Computed values

formula  symmetry  case  method  mean E_surf [J/m^2]  mean direction-averaged surface stress (tensile positive) [N/m]
Mg15Si (10-10) surface  P-6m2, hexagonal  terminated by 4 Mg, with Mg3Si beneath and, on the other side, terminated by 4 Mg, with 4 Mg and Mg3Si beneath  r²SCAN  0.68  0.7
C14 Ir2Mg (0001) surface  -  terminated by a half layer of Mg, with Ir beneath and, on the other side, terminated by a half layer of Mg, with 3 Ir beneath  r²SCAN  2.22  2.5
VW2Al  Ama2  (100) surface, ending in VWAl over W and, on the other side, ending in W over VWAl  r²SCAN  3.12  0.9
Sc5SbTe5 (20-1) surface  C2/m, monoclinic  Sc2Te3-terminated, with Sc3SbTe2 beneath and, on the other side, Sc3SbTe2-terminated, with Sc2Te3 beneath  r2SCAN+rVV10  0.60  1.1
AuYSi (0001) surface  P63/mmc, hexagonal  AuSi-terminated, with Y beneath and, on the other side, Y-terminated, with AuSi beneath  r²SCAN  1.66  0.7
ThFe2Al10  Cmcm  (110) surface, ending in half a plane of Al over Al and, on the other side, ending in half a plane of Al over 3 Al  r²SCAN  1.55  1.3
Co3Al2Si3  P-1  (001) surface, ending in half a plane of Si over Co and Si and, on the other side, ending in half a plane of Si over Al  r²SCAN  1.65  2.6
Ag3Ca5 (110) surface  I4/mcm, tetragonal  Ag-terminated, with 2 Ca beneath and, on the other side, Ca4Ag2-terminated, with Ag beneath  r²SCAN  0.72  0.1
Nb3B3C (010) surface  Cmcm, orthorhombic  Nb-terminated, with B beneath and, on the other side, NbC-terminated, with NbC beneath  r²SCAN  2.32  4.0
GaCrNbO6  P42nm  (101) surface, ending in O over Cr, O, O and Nb and, on the other side, ending in O over Ga  r²SCAN  0.99  -1.7
Bi2Pb3S6 (001) surface  C2/m, monoclinic  S-terminated, with Pb beneath  r2SCAN+rVV10  0.33  -0.3
C15 Mo2Zr (111) surface  -  terminated by 3 Mo, with Zr beneath and, on the other side, Zr-terminated, with Mo beneath  r²SCAN  2.88  1.9
Ba2CaPt7B2  R-3m  (10-11) surface, ending in half a plane of Pt over Ca and, on the other side, ending in half a plane of Pt over Ba  r²SCAN  1.27  2.3
stannite copper cadmium germanium sulfide (103) surface  -  Cu-terminated, with S beneath and, on the other side, S-terminated, with Ge beneath  r²SCAN  0.55  0.1
ZnCr3S6O24 (10-11) surface  R3, rhombohedral  terminated by O (out of SO), with Zn, O, S (out of SO) and O beneath and, on the other side, terminated by O (out of SO), with S (out of SO) and 2 O beneath  r²SCAN  0.65  -0.3
ZnP2N4 (10-11) surface  R-3, rhombohedral  terminated by ZnN (out of ZnN3), with 2 N (out of ZnN3) and PN beneath  r²SCAN  2.19  -1.4
Co3CuN  Pm-3m  (110) surface, ending in CoCuN over 2 Co and, on the other side, ending in 2 Co over CoCuN  r²SCAN  2.13  1.8
Ru3Sn7  Im-3m  (100) surface, ending in 2 Sn over RuSn4 and, on the other side, ending in RuSn4 over Ru4Sn4  r²SCAN  1.27  -0.7
Cu2TiHfSi4 (001) surface  P4mm, tetragonal  Si-terminated, with Hf beneath and, on the other side, terminated by 2 Cu, with Si and Ti beneath  r²SCAN  2.04  1.1
ZnMg4Ba (100) surface  Pmma, orthorhombic  Mg-terminated, with Mg and BaMgZn beneath and, on the other side, Mg-terminated, with BaMgZn beneath  r²SCAN  0.77  0.1